{"formula": "Se1 Te7 Zn8", "sg": "#216", "xc": "r2SCAN+rVV10", "magnetic moment [μB/formula unit]": 0.00}
{"formula": "Se1 Ti4", "sg": "#13", "xc": "r2SCAN", "magnetic moment [μB per formula unit]": 0.00}